Simulation summary

With r2SCAN meta-GGA, we obtain for tetragonal BaYF$_{5}$ [P4/mmm, no. 123] (biaxial ε$_{∥}$ = -0.75%, (001) plane) a lowest q = 0 optical phonon frequency ν$_{opt}$ (minus sign if imaginary) of 94.69 cm^-1, a mean high-frequency relative permittivity of 2.553, a long-wavelength refractive index n$_{∞}$ averaged over polarisation directions of 1.598 and a birefringence Δn (n$_{e}$ − n$_{o}$) of -0.023.

With r2SCAN+rVV10 with HSE06 band edges, we obtain for H in an interstitial position in orthorhombic Sc$_{2}$TeSe$_{2}$ [Immm, no. 71] (Δμ at the growth limit of lowest defect ΔH$_{f}$) a defect formation energy ΔH$_{D}$,q (q = +1, E$_{F}$ = E$_{V}$) of 0.66 eV and a defect formation energy ΔH$_{D}$,q (q = -1, E$_{F}$ = E$_{V}$) of 2.69 eV.

With r2SCAN meta-GGA, we obtain for tetragonal LaCr$_{2}$Si$_{2}$C [P4/mmm, no. 123] an average QTAIM atomic volume of La of 19.7 Å³, an average QTAIM atomic volume of Cr of 10.5 Å³, an average QTAIM atomic volume of Si of 18.9 Å³ and an average QTAIM atomic volume of C of 11.5 Å³.

Calculations on a missing Al atom paired with N-site O in wurtzite AlN [P6$_{3}$mc, no. 186] with r2SCAN meta-GGA yield a lowest energy found relative to the nearest-neighbour configuration for defects 3.08 Å apart in charge state -2 of 1.60 eV, a lowest energy found relative to the nearest-neighbour configuration for defects 3.64 Å apart in charge state -2 of 1.65 eV and a lowest energy found relative to the nearest-neighbour configuration for defects 4.37 Å apart in charge state -2 of 1.64 eV.

Calculations on HgSn3SbAs [P21/m] with r2SCAN+rVV10 yield an intraband plasma frequency of 6.16 eV, a square root of the mean-square Fermi velocity of 9.70 ×10⁵ m/s, a bulk resistivity × electron mean free path of 13.8 ×10⁻¹⁶ Ω m², an ω$_{p}$,min of 4.85 eV, a maximum plasma frequency of 6.83 eV and a ρ × λ (best axis) of 11.8 ×10⁻¹⁶ Ω m².

Calculations on orthorhombic CaLaIr$_{2}$Ga (101) [Imm2, no. 44] (terminated by Ga over Ca) with r2SCAN meta-GGA yield an electron work function of 3.33 eV.

With r2SCAN+rVV10, we obtain for rhombohedral Rb$_{4}$CdSb$_{2}$ [R$\bar{3}$m, no. 166] an electric field gradient V$_{zz}$ at Cd of -28.0 ×10²¹ V/m², a quadrupole asymmetry parameter for cadmium of 0.00, an electric field gradient V$_{zz}$ at Sb of 16.6 ×10²¹ V/m², a quadrupole asymmetry parameter for antimony of 0.00, a Sb NQCC (absolute value) of 218 MHz and a maximum antimony nuclear quadrupole resonance (NQR) frequency of 65.5 MHz.

Calculations on monoclinic Ra$_{2}$SrSeS$_{2}$ [C2/c, no. 15] with DFT (PBEsol) yield a mean S–neighbor distance (6 nearest neighbors) of 3.201 Å and a mean Se–neighbor distance (6 nearest neighbors) of 3.251 Å.